Computed values

Crystal & Symmetry & Functional & Result \\
\hline
C26H26Cl2N2S3 & P-1 & rVV10 & unit cell volume (118 atoms) 1236 Å³; volume per atom 10.48 Å³ \\
Mo3WS6Se2 & P3m1 & PBE+D3(BJ) & unit cell volume 214.4 Å³; number of atoms in the cell 12 \\
PdPtZn2 & I4/mmm & r2SCAN meta-GGA & unit cell volume 112.2 Å³; number of atoms in the cell 8 \\
Ba2Y2AsP & Imma & PET-OMAD-S (machine-learned potential) & unit cell volume 849.7 Å³; number of formula units Z 4 \\
C28H10F8Te4 & P2_1/c & rVV10 & unit cell volume (Z = 2) 1237 Å³ \\
SnSiGeC3 & Cm & DFT (PBEsol) & unit cell volume (36 atoms) 457.3 Å³ \\
Sr6Mn2TiGe3O18 & P4mm & r2SCAN meta-GGA & unit cell volume 333.6 Å³; number of formula units Z 1 \\
antimony & P4/mmm & DFT (PBEsol) & unit cell volume (1 atom) 28.68 Å³ \\